First-principles data

Within MACE-MPA-0 (machine-learned potential), Rb6AsBi [P-6m2] is found to have a volume of the unit cell (Z = 1) of 387.9 Å³ and a volume per atom of 48.49 Å³.
SrMgPd [P4/nmm] was studied in r2SCAN meta-GGA, where its volume of the unit cell equals 154.0 Å³ and its number of formula units Z equals 2.
Within PET-OMat-S+D3(BJ) (machine-learned potential), Al2Ga2AsPSb2 [Pm] is found to have a volume of the unit cell (8 atoms) of 201.0 Å³.
CdCrSe2 [R3m] was studied in SevenNet-0 (machine-learned potential), where its volume of the unit cell (hexagonal axes) equals 325.7 Å³ and its number of formula units Z equals 3.
PtHg2 [P4/mmm] was studied in BLYP, where its volume of the unit cell equals 75.36 Å³ and its number of atoms in the cell equals 3.
Bi2O(SeO3)Se [P2_1] was studied in r²SCAN+rVV10, where its volume of the unit cell (16 atoms) equals 270.4 Å³ and its volume per atom equals 16.90 Å³.
Within r²SCAN+rVV10, Te3Se4 [C2/c] is found to have a volume of the unit cell (Z = 4) of 809.8 Å³ and a volume per atom of 28.92 Å³.
Within rSCAN, ordered Sn0.25Si0.75 [P3m1] is found to have a volume of the unit cell of 94.06 Å³ and a number of atoms in the cell of 4.
Ca2Mg12Pt7 [P-6] was studied in r2SCAN meta-GGA, where its volume of the unit cell (Z = 1) equals 408.0 Å³ and its volume per atom equals 19.43 Å³.
Within GFN1-xTB (tight binding), HfNb3S8 [I-42m] is found to have a volume of the unit cell (Z = 2) of 443.3 Å³ and a volume per atom of 18.47 Å³.
Within PET-MAD-S 1.6 (machine-learned potential), Au3Ag3Sn2 [Pmm2] is found to have a volume of the unit cell of 156.4 Å³ and a number of atoms in the cell of 8.
EuMgAl3 [F222] was studied in HSE06 hybrid DFT, where its volume of the unit cell (20 atoms) equals 458.3 Å³.
AuAlSe2 [I-42d] was studied in HSE06 hybrid DFT, where its volume of the unit cell (Z = 4) equals 387.5 Å³.
Within r²SCAN+rVV10, NbBr3F2 [I-4] is found to have a volume of the unit cell (Z = 8) of 1323 Å³.
Mg3Ti4C3O4 [R-3m] was studied in DFT (PBEsol), where its volume of the unit cell (hexagonal axes) equals 407.8 Å³ and its number of atoms in the cell equals 42.
Within MACE-MPA-0 (machine-learned potential), Ca2ZrSnO6 [P4/mmm] is found to have a volume of the unit cell (Z = 1) of 139.4 Å³.
SbSe2 [C2/c] was studied in optB88-vdW, where its volume of the unit cell (24 atoms) equals 694.1 Å³.
BeNa2GeO4 [I-4] was studied in DFT (PBEsol), where its volume of the unit cell equals 179.3 Å³ and its number of atoms in the cell equals 16.
Within CHGNet 0.3.0 (machine-learned potential), GaAlSb2 [R3m] is found to have a volume of the unit cell (hexagonal axes) of 358.5 Å³ and a number of formula units Z of 3.
Within DFT (PBEsol), GeSnC [P3m1] is found to have a volume of the unit cell of 121.8 Å³ and a number of atoms in the cell of 6.
Rh7Al [Fm-3m] was studied in GFN1-xTB (tight binding), where its volume of the unit cell (32 atoms) equals 432.7 Å³.
KFeAlH6 [P312] was studied in r2SCAN meta-GGA, where its volume of the unit cell equals 93.13 Å³ and its number of formula units Z equals 1.
YSc3O6 [Ia-3] was studied in r2SCAN meta-GGA, where its volume of the unit cell equals 1010 Å³, its number of formula units Z equals 8 and its volume per atom equals 12.62 Å³.
Within DFT (PBEsol), GaSnO2 [R-3m] is found to have a volume of the unit cell (hexagonal axes) of 159.5 Å³, a number of formula units Z of 3 and a volume per atom of 13.29 Å³.